Computed values

KCO2H [Cmcm], under biaxial strain of +2% in the (100) plane / HSE06+BSE / exciton binding energy (lowest direct state) 3.732 eV / lowest optically allowed excitonic transition energy 5.187 eV
VW2CN2 [P-6m2], (11-20) surface, d_slab = 5.7 Å / optB88-vdW / vacuum work function 4.42 eV
Co3Ni [I4/mmm] / r2SCAN meta-GGA / ΔH_f -0.01 eV atom⁻¹
Si7C [Amm2], +3.38% [100]/[001] shear strain / vdW-DF-cx / density of states N(E) averaged over approximately E_F ± 0.2 eV 0.102 states/eV per atom / E(ε) − E(0) 4.718 meV/atom / shearing stress (τ) 2.508 GPa